Task: estimate the PET-OMAD-S (machine-learned potential) result for ScTaAl2Si2 [C2].
Answer: volume of the unit cell 191.8 Å³, number of formula units Z 2 and volume per atom 15.98 Å³

Q: What does PET-OMat-S (machine-learned potential) give for monoclinic Ta₂Fe₂MoNi [C2/m, #12]?
A: The cell volume (12 atoms) is 166.9 Å³.

Task: estimate the rVV10 result for monoclinic C₅H₃Cl₂HgI₂P [C2/c, #15].
Answer: conventional cell volume 2318 Å³ and number of atoms in the cell 112

Task: estimate the r²SCAN result for orthorhombic ZrIr [Cmcm, #63].
Answer: unit cell volume 145.5 Å³ and number of formula units Z 4